First-principles data

## Ti₄Co₂Ge₅ (space group No. 72)
r2SCAN meta-GGA results
energy above hull: 95 meV/atom
cohesive energy: 4.79 eV/atom
states at Fermi level: 0.61 per eV per atom
unenhanced Sommerfeld coefficient: 15.8 mJ/(mol K²)
density: 6.99 g/cm³